| Crystal | Space group | Case | experiment | Functional | Remark | Work function [eV] |
|---|---|---|---|---|---|---|
| Mg9Si5 | P63/m | (11-23) surface, ending in Si over Mg2Si3, Si and Mg | - | r2SCAN | - | 3.96 |
| HfN$_{5}$Zr$_{5}$ | C2/m | (001) face, ZrN-terminated, with ZrN and HfN beneath | - | r2SCAN | - | 2.19 |
| BaSr2Ga2Si2 | Immm | (100) surface, 10.4 Å film | - | r²SCAN+SOC | - | 3.09 |
| Si$_{11}$Yb$_{8}$ | Imm2 | (011) face, Yb-terminated, with Si beneath | - | r2SCAN | - | 3.53 |
| NbRu$_{2}$Ti | Cmmm | (131) face | - | r2SCAN | - | 3.82 |
| Mg2Pd4Ga3 | C2/m | (010) surface, ending in Mg2Pd4Ga3 over Mg2Pd4Ga3 | - | r2SCAN | - | 4.40 |
| CoGe$_{2}$LaMn | I$\bar{4}$m2 | (101) face, Mn-terminated, with Ge beneath | - | r2SCAN | - | 4.11 |
| AgCaSr | C2/m | (001) face, 21.7 Å film | - | HSE06 | - | 2.75 |
| Au$_{6}$NiPd | I4/mmm | (100) face, 6.0 Å film | - | PBEsol | - | 5.37 |
| AlHf$_{2}$Nb | Cmcm | (010) face | - | r2SCAN | - | 4.56 |
| Fe$_{2}$ScSi$_{2}$ | Pbcm | (100) face, Si-terminated, with Fe beneath | - | r2SCAN | - | 5.16 |
| rhombohedral Sb | - | (10$\bar{1}$1) face, Sb-terminated, with Sb beneath | Sb (R-3m): work function 4.56 eV (mean of literature values, surface cleanliness less certain) | r²SCAN+rVV10 | - | 4.62 |
| HfMn$_{6}$Sn$_{6}$ | P6/mmm | (0001) face | - | r2SCAN | - | 4.60 |
| AlCa$_{2}$Pt$_{2}$Zn | Ibam | (110) face, terminated by half a plane of Pt, with Pt and Ca beneath | - | r2SCAN | - | 3.68 |
| B20 MnSi | - | (201) face | - | r2SCAN | - | 4.45 |
| Fe3Zn5 | Cmmm | (110) surface | - | r2SCAN | - | 4.45 |
| BiNb$_{7}$ | Pm$\bar{3}$ | (201) face | - | r2SCAN | - | 3.78 |
| Ge$_{2}$Ni$_{2}$Yb | I4/mmm | (100) face, 8.0 Å film | - | r2SCAN | - | 4.21 |
| Al$_{2}$PdRh | Pmma | (001) face | - | r2SCAN | - | 4.94 |
| HfSe$_{6}$SnTa | Cm | two-dimensional crystal, 2 layers | - | r²SCAN+D3(BJ) | doubtful | 5.37 |
| NTi$_{2}$Zn | P6$_{3}$/mmc | (10$\bar{1}$0) face, Ti$_{2}$Zn-terminated, with Ti$_{2}$Zn beneath | - | r2SCAN | - | 3.87 |
| Pd$_{2}$Zr | I4/mmm | (103) face | - | r2SCAN | - | 4.05 |
| AsMgPt$_{5}$ | P4/mmm | (101) face, Pt-terminated, with Pt and Pt beneath | - | r2SCAN | - | 4.90 |
| Pd$_{5}$V$_{4}$ | - | slab model of the (001) surface, about 7 Å thick | - | PBEsol | - | 4.51 |
| BMn | Cmcm | (111) face, B-terminated, with Mn beneath | - | r2SCAN | - | 4.84 |
| Ge$_{2}$IrY | Immm | (100) face, Ge2IrY-terminated, with Ge2IrY beneath | - | r2SCAN | - | 4.31 |
| Ni3Pt5 | P4/mmm | (104) surface, ending in Ni3Pt5 over Ni3Pt5 | - | r2SCAN | - | 5.16 |
| CaPtGeSi2 | I4mm | (100) surface, 12.8 Å film | - | r2SCAN | - | 4.15 |
| BNbTa$_{3}$ | Cmcm | (111) face | - | r²SCAN+rVV10 | - | 4.69 |
| TiCl3 | - | sheet | - | LDA | - | 5.33 |
| Ge$_{3}$Se$_{4}$ | C2/m | (100) face, Ge-terminated, with 2 Se beneath | - | r2SCAN | - | 4.71 |
| PoSc | R$\bar{3}$m | (01$\bar{1}$5) face | - | r2SCAN | - | 2.99 |